First-principles data

- CrCuP$_{2}$S$_{6}$ [P2$_{1}$/c]: r2SCAN+rVV10 largest on-site spin moment (sphere-integrated) 2.76 Bohr magnetons, relative energy of the lowest-lying non-altermagnetic spin structure (lowest altermagnet taken as zero) -7.9 meV per magnetic atom
- FeO$_{7}$P$_{2}$Sr [P2$_{1}$/c]: r2SCAN+U largest on-site spin moment (sphere-integrated) 3.40 Bohr magnetons, relative energy of the lowest-lying non-altermagnetic spin structure (lowest altermagnet taken as zero) -0.5 meV per magnetic atom
- NaCrGeS3 [P21/m]: r2SCAN+rVV10 largest on-site spin moment (sphere-integrated) 2.72 Bohr magnetons
- MnNa$_{6}$S$_{4}$ [P6$_{3}$mc]: r2SCAN meta-GGA largest on-site spin moment (sphere-integrated) 4.12 Bohr magnetons, relative energy of the lowest-lying non-altermagnetic spin structure (lowest altermagnet taken as zero) -1.1 meV per magnetic atom
- Sr2GdMoO6 [P21/c]: r2SCAN+U largest on-site spin moment (sphere-integrated) 6.83 Bohr magnetons, relative energy of the lowest-lying non-altermagnetic spin structure (lowest altermagnet taken as zero) -1.5 meV per magnetic atom
- AcCuLaO$_{4}$ [I4mm]: r2SCAN+U largest on-site spin moment (sphere-integrated) 0.60 Bohr magnetons
- As$_{2}$Ba$_{3}$NSr [Immm]: r2SCAN+rVV10 largest on-site spin moment (sphere-integrated) 0.22 Bohr magnetons
- LaMn$_{2}$P$_{2}$ [I4/mmm]: r2SCAN meta-GGA largest on-site spin moment (sphere-integrated) 3.48 Bohr magnetons